Simulation summary

Crystal & Symmetry & Theory & Unit-cell volume [Å³] & Number of formula units Z \\
\hline
FePtNi$_{4}$ & P2/m, No. 10 & HSE06 & 72.48 & 1 \\